{"compound": "Na2Li2SrP2", "space_group": "R-3m", "method": "SevenNet-l3i5 (machine-learned potential)", "volume of the unit cell (hexagonal axes, Z = 3) [Å³]": 444.7}
{"compound": "ZrCrO2", "space_group": "No. 174", "method": "PBE", "volume of the unit cell [Å³]": 139.9, "number of atoms in the cell": 12}